First-principles data

Task: estimate the PBEsol result for orthorhombic TiVO4 (space group Pmc21, #26) (keeping the NbVO4 lattice).
Answer: longitudinal sound speed in the polycrystalline material 5.917 km/s, isotropic aggregate V_S 3.555 km/s and Debye characteristic temperature from elastic data 513.9 K

Task: estimate the r²SCAN, against HSE06's band edges result for Ba on Y's site in tetragonal YOF (space group P4/nmm).
Answer: defect acceptor level above the valence band edge 1.40 eV, distance of the deepest charge transition level from the closer band edge 1.40 eV, defect luminescence band maximum 3.63 eV and classical barrier for nonradiative carrier capture 2.05 eV